Crystal & Space group & Case & Theory & Remark & Result \\
\hline
BaBiAlO4 & P21/m & - & r²SCAN & - & high-frequency dielectric constant 3.55; ε0 − ε∞ 8.89; refractive index (RI) 1.88; birefringence 0.026; reflectance R (hν < Eg) 0.094; electronic part of the polarisability (αel) 13.5 Å³ per formula unit \\
K2CuNbS4 & Fddd, orthorhombic & after r2SCAN+rVV10 structural relaxation & r²SCANh & - & computed band gap 2.88 eV \\
InTeS & P21/c, monoclinic & - & r²SCAN+rVV10 shifted to the HSE06 gap & - & computed blueshift of the absorption onset from the bandgap 0.61 eV; direct absorption onset at α = 10 μm⁻¹ 2.03 eV; optical absorption coefficient for vertical transitions at a wavelength of 589 nm 14 per μm; limiting efficiency of a 0.5-micrometre-thick solar cell based on the direct absorption spectrum 7.7 % \\
Hf2AlN & Immm, orthorhombic & - & r²SCAN & - & ΔHf -0.78 eV per atom \\
Ca2Ge & Fm-3m, cubic & self-localized electron & r²SCAN & no self-trapped carrier was found & stabilisation energy of the self-trapped state 0.00 eV \\
Pb2ZrTiO6 & Cm & - & r²SCAN & - & Fröhlich coupling constant α for holes 2.08; hole polaron binding energy 123 meV; hole effective mass including the polaron correction 0.97 mₑ; average ħω_LO 57 meV \\
Ag2HfF6 & P-62m, hexagonal & - & r²SCAN & - & electron effective mass for density of states calculations 0.55 mₑ; effective density of states in the conduction band at 300 K 1e+19 cm⁻³; energy of the next conduction band above the lowest one 3.24 eV; hole effective mass 12 mₑ; mdh* 31 mₑ; valence band effective density of states Nv at 300 K 4.2e+21 cm⁻³ \\
MnPaO3 & R-3c, rhombohedral & - & HSE06 & - & computed band gap 0.86 eV \\
La3Au2 & P4/mbm, tetragonal & - & r²SCAN & - & absorption cross section per particle volume (C_abs/V) for a small sphere immersed in water, 400 to 700 nm 34 μm²/μm³; absorption cross section per particle volume (C_abs/V) for a small sphere immersed in water, 700 to 1350 nm 4.2 μm²/μm³ \\
MgSnAsP & Cc & holes & HSE06 + spin-orbit coupling & - & maximum power factor divided by relaxation time at 300 K 10 ×10¹⁰ W/(m K² s); maximum power factor divided by relaxation time at 600 K 34 ×10¹⁰ W/(m K² s); maximum power factor divided by relaxation time at 900 K 60 ×10¹⁰ W/(m K² s) \\
AgIn4SbSe8 & R3m, rhombohedral & - & r²SCAN+rVV10 & - & bulk elastic modulus 60 GPa \\
Ni3CuGa2 & P4/mmm & - & r²SCAN & - & real permittivity ε′ at 633 nm -6.3; imaginary part of the dielectric function at 633 nm 14 \\
Ru in place of Ni at the interface of NiSi(010) on Si(001) & - & 0.84×10¹⁴ per cm² & r²SCAN & an idealized interface; this method failed its lab check & bulk-to-interface segregation energy ΔE_seg (NiSi bulk reference) -0.33 eV; n-SBH shift relative to the undoped interface 0.06 eV \\
ordered MgIn0.8Ga0.2 & P4/mmm, tetragonal & - & r²SCAN & - & spectral reflectance R(λ) at 450 nm 82 %; spectral reflectance R(λ) at 550 nm 83 %; spectral reflectance R(λ) at 633 nm 77 %; spectral reflectance R(λ) at 650 nm 74 % \\
La4AsNSe2 & P2/m & - & r²SCAN+rVV10 & - & unscreened plasma energy of the conduction electrons 3.08 eV; smallest eigenvalue of the unscreened plasma frequency tensor 2.89 eV; lowest plasmon excitation energy 11.50 eV; solar absorptance αs (opaque) 65 %; T_vis of a 10 nm film 74 %; energy width ΔE of the hyperbolic window 0.00 eV \\
amorphous Ta71Ti23Ba6 oxide & - & - & r²SCAN+rVV10 & a learned potential made the glass & mass density ρm 6.728 g cm⁻³; E 89.968 GPa; mean cationic coordination number ⟨CN⟩ 5.762; average distance between bonded atoms 2.032 angstrom; energy of formation -3.108 eV per atom \\
Mg2Ag5Au & Pbam, orthorhombic & - & r²SCAN & - & mean Mg Bader volume 6.1 Å3; mean Ag Bader volume 20.5 Å3; mean Au Bader volume 24.9 Å3 \\
Sr2AgAuCu2Si4 & C222 & - & GGA-PBEsol & - & ΔHf -0.42 eV per atom \\
Ba8Fe8O21 & P1, triclinic & - & r²SCAN+U & - & mean net atomic charge of Ba from Bader analysis 1.57 e; mean net atomic charge of Fe from Bader analysis 1.80 e; mean net atomic charge of O from Bader analysis -1.29 e \\
HfMn7Co16Si8 & Fm-3m, cubic & - & r²SCAN & - & V/N 11.2 Å³ per atom \\
TiZn2 Laves phase & - & - & r²SCAN & - & energy width ΔE of the hyperbolic window 0.00 eV; average imaginary part of the interband relative permittivity (800–2500 nm) 37 \\
SrMg2In3 & Cmcm, orthorhombic & - & r²SCAN & - & absorption cross section per particle volume (C_abs/V) for a small sphere immersed in water, 400 to 700 nm 13 μm²/μm³; absorption cross section per particle volume (C_abs/V) for a small sphere immersed in water, 700 to 1350 nm 3.3 μm²/μm³ \\
amorphous As50Te42Se8 & - & - & r²SCAN+rVV10 & a learned potential made the glass & isochoric specific heat capacity from harmonic phonons at 100 K 0.193 J/g·K; isochoric specific heat capacity from harmonic phonons at 150 K 0.222 J/g·K; isochoric specific heat capacity from harmonic phonons at 200 K 0.236 J/g·K; isochoric specific heat capacity from harmonic phonons at 250 K 0.243 J/g·K; isochoric specific heat capacity from harmonic phonons at 300 K 0.246 J/g·K; isochoric specific heat capacity from harmonic phonons at 400 K 0.250 J/g·K \\
NbNiCuZn & P4mm & - & r²SCAN & - & λ_dip (reflectance) 480 nm; reflectance R(λ_dip) 41 % \\
TaNb2VTe8 & R3m, rhombohedral & - & r²SCAN+rVV10 & - & EFG tensor eigenvalue Vzz for Ta -19.5 ×10²¹ V/m²; asymmetry parameter of the electric field gradient at Ta 0.00; absolute value of the nuclear quadrupole coupling constant of tantalum 1497 MHz; maximum tantalum nuclear quadrupole resonance (NQR) frequency 321 MHz; EFG tensor eigenvalue Vzz for V -5.86 ×10²¹ V/m²; asymmetry parameter of the electric field gradient at V 0.00 \\
Ca2Ag3Al5 & Ibam & - & r²SCAN & - & spectral reflectance R(λ) at 450 nm 46 %; spectral reflectance R(λ) at 550 nm 55 %; spectral reflectance R(λ) at 633 nm 61 %; spectral reflectance R(λ) at 650 nm 62 % \\
Sr2Ge2Se5 & P21/c, monoclinic & P incorporated on the Se sublattice, at (0.1, 0.09, 0.94), Wyckoff 4e, for the growth condition that minimizes the defect's E_f & r²SCAN+rVV10 with HSE06 band edges & - & E_form (EF at midgap) 0.87 eV \\
Cd6S2SeTe3 & Cm & - & GGA-PBEsol & - & V/N 29.9 Å³ per atom \\
YFeB & P4/nmm & +1% biaxial strain in the (001) plane & MACE-MPA-0 (machine-learned potential) & - & strain energy 1.331 meV per atom; mean in-plane normal stress in the tension-positive convention 1.342 GPa \\
FrAgUSe3 & Cmcm, orthorhombic & - & r²SCAN+rVV10 & - & ΔHf -1.28 eV per atom \\
Ti3O3N2 & Cmcm, orthorhombic & electrons in the conduction band & HSE06 + spin-orbit coupling & - & thermoelectric power (TEP) at 900 K with doping of 1e+18 per cubic centimetre -725 μV/K; thermoelectric power (TEP) at 900 K with doping of 1e+19 per cubic centimetre -527 μV/K; thermoelectric power (TEP) at 900 K with doping of 1e+20 per cubic centimetre -331 μV/K; thermoelectric power (TEP) at 900 K with doping of 1e+21 per cubic centimetre -148 μV/K \\
Ba2CuGa7 & P-4m2 & - & r²SCAN & - & energy width ΔE of the hyperbolic window 0.00 eV; average imaginary part of the interband relative permittivity (800–2500 nm) 32 \\